At the HSE06 level, C<sub>6</sub>H<sub>7</sub>N<sub>3</sub>O (space group C2/c, no. 15) shows a theoretical bandgap energy of 4.11 eV.
At the LAK level, ordered Si<sub>0.5</sub>Sn<sub>0.5</sub> (space group R-3m, no. 166) (+1% uniaxial strain along [0001], other dimensions held) shows a theoretical bandgap energy of 0.00 eV.